Simulation summary

In experiments on ScAl3 (L1_2, Pm-3m), the bulk modulus is 99 GPa (298 K). With DFT (r2SCAN), we obtain for ScAl3 [P63/mmc] a K0 of 89 GPa. Calculations on Li2PdBr5 [Cmcm] with r²SCAN+rVV10 yield an interband contribution to ε2 at 0.5 eV of 0.75, an interband contribution to ε2 at 0.75 eV of 1.0, an interband contribution to ε2 at 1 eV of 0.93, an interband contribution to ε2 at 1.25 eV of 1.4, an interband contribution to ε2 at 1.5 eV of 3.4 and an interband contribution to ε2 at 2 eV of 6.8. With DFT (r2SCAN), we obtain for NaLiSi2O5·2H2O [C2/c] a 1D u_rms(Na) at 0 K of 0.071 Å, a 1D u_rms(Li) at 0 K of 0.081 Å, a 1D u_rms(H) at 0 K of 0.142 Å, a 1D u_rms(Si) at 0 K of 0.042 Å and a 1D u_rms(O) at 0 K of 0.065 Å. Calculations on V6W5Mo [Immm] with DFT (r2SCAN) yield an interband contribution to ε2 at 0.5 eV of 35, an interband contribution to ε2 at 0.75 eV of 27, an interband contribution to ε2 at 1 eV of 27, an interband contribution to ε2 at 1.25 eV of 24, an interband contribution to ε2 at 1.5 eV of 25 and an interband contribution to ε2 at 2 eV of 25. With r²SCAN+U+rVV10, we obtain for C4H20Cl4CoN2O4 [P-1] a me* along a of 17 m_e. Calculations on the (110) antiperovskite Sr3GeO surface [Pnma] (terminated by half a plane of Sr4Ge2 over Sr, from the bulk band edges) with r²SCAN+rVV10 yield a valence band maximum below the vacuum level of 2.40 eV. Calculations on HfNbFe2 [P4/mmm] with DFT (r2SCAN) yield a bulk resistivity times mean free path along the axis where the product is largest of 14.1 ×10⁻¹⁶ Ω m². Calculations on Li4CoMn3O8 [C2/m] with r²SCAN+U yield an average volume per atom of 9.0 Å³/atom. Calculations on Zn2AsAt [I-42d] with hybrid DFT (HSE06) yield a calculated lowest direct bandgap of 1.61 eV, a calculated Eg (with SOC) of 1.09 eV and a calculated SOC-corrected minimum direct gap of 1.09 eV. With DFT (r2SCAN), we obtain for VPt [Pmma] a mean Bader effective charge QB of V of 1.15 e and a mean Bader effective charge QB of Pt of -1.15 e. With HSE06+BSE, we obtain for C6H14O5 [C2] (3 GPa) a binding energy E_bind of the lowest momentum-direct exciton of 1.696 eV, an energy of the lowest optically active exciton of 6.369 eV and an index of refraction n at a wavelength of 589 nm accounting for electron-hole attraction of 1.655. Calculations on Ti4MoPd3 [P4/mmm] with DFT (r2SCAN) yield a modulus of elasticity in shear of 33.8 GPa, an E of 94.7 GPa, a ν of 0.40, a mass density of 8.00 g cm⁻³, a bulk modulus B of 161 GPa and a universal anisotropy index A^U of 0.51. Calculations on P42/mnm GeO2(101) on R-3m B6O(10-11) with r²SCAN+rVV10 with HSE06 band edges yield a valence band offset (film relative to the substrate) of -2.15 eV and a conduction band offset (film relative to the substrate) of -1.20 eV. Calculations on H in an interstitial position in BaSnS3 [Pnma] with r²SCAN+rVV10 with HSE06 band edges (remark: further charges may be stable) yield an unpaired-spin count for q = +1 of 0.00 and an unpaired-spin count for q = 0 of 1. Calculations on the Lu2O3 (100) (Ia-3)/SiO2 (001) (P41212) interface with r²SCAN+rVV10 yield a minimum interfacial distance of 1.61 Å. With r²SCAN with hybrid band edges, we obtain for the 4H-SiC–a-Tb0.8B0.2O1.5 interface (remark: a learned potential made the glass; this method failed a lab check: barrier for electrons; 4f levels left out) a conduction-edge offset (insulator minus the semiconductor) of 0.431 eV. Calculations on crystalline Ta3Lu/a-Al2O3, with 7 interfacial O atoms per nm² with r²SCAN with HSE06 band edges (remark: a learned potential made the glass; doubtful) yield a p-type Schottky barrier of 4.851 eV. Calculations on Cs2NaUBr6 [Fm-3m] with r²SCAN+U yield a DOS-weighted average of E − E_VBM over occupied Br 4p states of -3.42 eV. Calculations on NbPt4S6Se4 [P3m1] (+2.4% strain along [11-20], no Poisson relaxation) with r²SCAN+rVV10 yield a DOS within ~0.4 eV of EF of 0.208 states/eV per atom, a strain energy of 6.028 meV atom⁻¹ and a uniaxial tensile stress (negative in compression) of 4.029 GPa. Calculations on Sn3Pb3S2Se4 [C2] (+0.5% biaxial strain parallel to (010)) with DFT (r2SCAN) yield a longest center-to-vertex distance in the S coordination polyhedron of 3.237 Å and an εzz (z normal to the (010) plane) of -0.409 %. With DFT (r2SCAN), we obtain for MgSc2O4 [Fd-3m] a K0 of 156 GPa. With SOGGA, we obtain for InAl3P3Sb [Amm2] (on the lattice of GaAl3P3Sb) a min. optical phonon freq. at Γ (imag. as negative) of -42.75 cm⁻¹. Calculations on Pm-3m ScPt(111) on R-3m Pt3Te4(0001) with r²SCAN+rVV10 yield a work of separation of 1.63 J/m2, a minimum interfacial distance of 2.74 Å and a Φ(film) − Φ(substrate) of -2.00 eV. With r²SCAN+rVV10, we obtain for Fr2Pb2S3 [I213] a number of 6s electrons per lead atom in filled states of 1.8, a DOS-weighted average of E − E_VBM over occupied Pb 6s states of -7.45 eV, a number of 6p electrons per lead atom in filled states of 1.8, a number of 3p electrons per sulfur atom in filled states of 4.9 and a DOS-weighted average of E − E_VBM over occupied S 3p states of -1.51 eV. Calculations on La2ZrIr4Ga3 [P-4m2] with DFT (r2SCAN) yield a 400–700 nm absorption cross section per volume of a sphere in water in the small-particle limit of 13 μm²/μm³ and a 700–1350 nm absorption cross section per volume of a sphere in water in the small-particle limit of 4.8 μm²/μm³. Calculations on Mn4C3N [P-43m] (double counting: fixed, bands: pbesol, kelvin: 600) with PBEsol+DMFT at 600 K with a fixed double counting yield a magnetic-ion PDOS normalized to the total DOS at the poorer DMFT gap edge (0 when the gap is absent or determined by a wide band) of 0.00 % and a mean long-time local moment on manganese in dynamical mean-field theory of 1.37 μ_B. Calculations on LaZn [Cmcm] with DFT (r2SCAN) yield a DOS at EF of 0.93 per eV per atom. With RPA+ on HSE06's orbitals, we obtain for S_i migration in diamond-cubic C (neutral) (remark: HSE06's own value at that k-point differs by 0.47 eV from that with the cell's usual sampling, so the defect's levels disperse or its state differs) a barrier to long-range migration in 3D of 3.73 eV. Calculations on Sc2MnAgC [P4/mmm] (ε_[001] = +0.5%, uniaxial) with DFT (r2SCAN) yield a calculated band gap Eg of 0.00 eV. Calculations on the (10-11) SrCa2P2 surface [P-3m1] (terminated by Ca over P) with r²SCAN+rVV10 yield an outward displacement of the outermost Ca atoms relative to the slab centre of -0.06 Å. Calculations on CsPmIn2Br6 [R3] with r²SCAN+rVV10 shifted to the HSE06 gap yield a RI (long-wavelength limit) of 1.98, an ε∞ of 3.90, an index of refraction at 589 nm of 2.07, a static electronic birefringence of 0.027, a refractive-index anisotropy at 589 nm of 0.035 and an Abbe number (νd) of 14. Calculations on AuTi3N2 [P63/mmc] with DFT (r2SCAN) yield a bulk resistivity times mean free path along the axis where the product is largest of 11.5 ×10⁻¹⁶ Ω m².